First-principles data

* Heusler Co$_2$ZrSn (#225), double counting: fixed, bands: r2scan, kelvin: 600: r2SCAN+DMFT at 600 K with a fixed double counting magnetic-ion character at the poorer band edge in DMFT, set to 0 if gapless or if a wide band determines the gap 0.00 %